Computed values

PBEsol run on FeIr3Ga2 (P4/mmm) finished: net magnetic moment per formula unit = 3.98 μB
HSE06 run on YFe4Si2 (P42/mnm) (remark: another spin order may be lower) finished: net magnetic moment per formula unit = 10.07 μB
r2SCAN run on LaRu2SbN (Cmcm) finished: net magnetic moment per formula unit = 0.00 μB
WC run on MnCu2Ga (Fm-3m) finished: net magnetic moment per formula unit = 3.58 μB
LDA run on Cs2SrMnI2Br4 (I4/mmm) (remark: another spin order may be lower) finished: net magnetic moment per formula unit = 5.0 μB
r²SCAN+U run on CoMn2Br6 (Pnnm) finished: net magnetic moment per formula unit = 0.00 μB
HSE06 run on FeNi2MgN (P4/mmm) (remark: another spin order may be lower) finished: net magnetic moment per formula unit = 3.02 μB
AM05+SOC run on CrSe (chromium monoselenide) (P6_3/mmc) (remark: not the ground state) finished: net magnetic moment per formula unit = 3.32 μB